DFT results

CaCuO2 [#11] / r²SCAN shifted to the HSE06 gap / computed onset energy in excess of the band gap Eg 0.16 eV / direct absorption onset at α = 10 μm⁻¹ 3.20 eV / direct contribution to the absorption coefficient at 589 nm 0.00 per μm / theoretical maximum power conversion efficiency of a 0.5 μm thick solar cell from direct absorption 2.7 %
In5BrCl4 [#87] / r²SCAN+rVV10 shifted to the HSE06 gap / computed onset energy in excess of the band gap Eg 0.02 eV / direct absorption onset at α = 10 μm⁻¹ 2.87 eV / direct contribution to the absorption coefficient at 589 nm 4.6 per μm / theoretical maximum power conversion efficiency of a 0.5 μm thick solar cell from direct absorption 26.7 %
BaLaCuS3 [#62] / r²SCAN+rVV10 shifted to the HSE06 gap / computed onset energy in excess of the band gap Eg 0.38 eV / direct absorption onset at α = 10 μm⁻¹ 3.66 eV / direct contribution to the absorption coefficient at 589 nm 0.00 per μm / theoretical maximum power conversion efficiency of a 0.5 μm thick solar cell from direct absorption 10.2 %
MgSn2Se4 [#5] / r²SCAN+rVV10 shifted to the HSE06 gap / computed onset energy in excess of the band gap Eg 0.27 eV / direct absorption onset at α = 10 μm⁻¹ 1.96 eV / direct contribution to the absorption coefficient at 589 nm 14 per μm / theoretical maximum power conversion efficiency of a 0.5 μm thick solar cell from direct absorption 24.8 %
NaCr2RhO8 [C2/m] / r²SCAN shifted to the HSE06 gap / computed onset energy in excess of the band gap Eg 0.21 eV / direct absorption onset at α = 10 μm⁻¹ 2.41 eV / direct contribution to the absorption coefficient at 589 nm 0.00 per μm / theoretical maximum power conversion efficiency of a 0.5 μm thick solar cell from direct absorption 14.3 %
C12H9ClMnN8 [#2] / r²SCAN+rVV10 shifted to the HSE06 gap / computed onset energy in excess of the band gap Eg 0.23 eV / direct absorption onset at α = 10 μm⁻¹ 3.58 eV / direct contribution to the absorption coefficient at 589 nm 2.4 per μm / theoretical maximum power conversion efficiency of a 0.5 μm thick solar cell from direct absorption 12.2 %
Na2TlAgF6 [R3] / r²SCAN shifted to the HSE06 gap / computed onset energy in excess of the band gap Eg 0.30 eV / direct absorption onset at α = 10 μm⁻¹ 3.84 eV / direct contribution to the absorption coefficient at 589 nm 0.00 per μm / theoretical maximum power conversion efficiency of a 0.5 μm thick solar cell from direct absorption 4.8 %
Tl4Y3BiS8 [#166] / r²SCAN+rVV10 shifted to the HSE06 gap / computed onset energy in excess of the band gap Eg 0.74 eV / direct absorption onset at α = 10 μm⁻¹ 2.90 eV / direct contribution to the absorption coefficient at 589 nm 0.00 per μm / theoretical maximum power conversion efficiency of a 0.5 μm thick solar cell from direct absorption 10.2 %
Rb2Te2 [P-62m] / r²SCAN+rVV10 shifted to the HSE06 gap / computed onset energy in excess of the band gap Eg 1.96 eV / direct absorption onset at α = 10 μm⁻¹ 3.22 eV / direct contribution to the absorption coefficient at 589 nm 0.29 per μm / theoretical maximum power conversion efficiency of a 0.5 μm thick solar cell from direct absorption 4.4 %
CsCdMnCl6 [#5] / r²SCAN+U+rVV10 shifted to the HSE06 gap / computed onset energy in excess of the band gap Eg 0.05 eV / direct absorption onset at α = 10 μm⁻¹ 2.85 eV / direct contribution to the absorption coefficient at 589 nm 1.2 per μm / theoretical maximum power conversion efficiency of a 0.5 μm thick solar cell from direct absorption 12.8 %
NaTl2GaI4 [#10] / r²SCAN+rVV10 shifted to the HSE06 gap / computed onset energy in excess of the band gap Eg 0.27 eV / direct absorption onset at α = 10 μm⁻¹ 3.23 eV / direct contribution to the absorption coefficient at 589 nm 0.00 per μm / theoretical maximum power conversion efficiency of a 0.5 μm thick solar cell from direct absorption 12.7 %
RbCeTe2 [#166] / r²SCAN+rVV10 shifted to the HSE06 gap / computed onset energy in excess of the band gap Eg 0.91 eV / direct absorption onset at α = 10 μm⁻¹ 3.65 eV / direct contribution to the absorption coefficient at 589 nm 0.00 per μm / theoretical maximum power conversion efficiency of a 0.5 μm thick solar cell from direct absorption 5.8 %
LiIrF5 [#15] / r²SCAN shifted to the HSE06 gap / computed onset energy in excess of the band gap Eg 0.02 eV / direct absorption onset at α = 10 μm⁻¹ 4.05 eV / direct contribution to the absorption coefficient at 589 nm 0.00 per μm / theoretical maximum power conversion efficiency of a 0.5 μm thick solar cell from direct absorption 12.0 %
Na2Pb3ZrS6 [#12] / r²SCAN shifted to the HSE06 gap / computed onset energy in excess of the band gap Eg 0.48 eV / direct absorption onset at α = 10 μm⁻¹ 2.72 eV / direct contribution to the absorption coefficient at 589 nm 0.00 per μm / theoretical maximum power conversion efficiency of a 0.5 μm thick solar cell from direct absorption 11.5 %
Li2NdTmSe4 [#10] / r²SCAN shifted to the HSE06 gap (remark: 4f levels left out) / computed onset energy in excess of the band gap Eg 0.91 eV / direct absorption onset at α = 10 μm⁻¹ 3.35 eV / direct contribution to the absorption coefficient at 589 nm 0.00 per μm / theoretical maximum power conversion efficiency of a 0.5 μm thick solar cell from direct absorption 5.1 %
HgFe2Br6Cl2 [P-3] / r²SCAN+U+rVV10 shifted to the HSE06 gap / computed onset energy in excess of the band gap Eg 0.22 eV / direct absorption onset at α = 10 μm⁻¹ 2.99 eV / direct contribution to the absorption coefficient at 589 nm 0.00 per μm / theoretical maximum power conversion efficiency of a 0.5 μm thick solar cell from direct absorption 8.3 %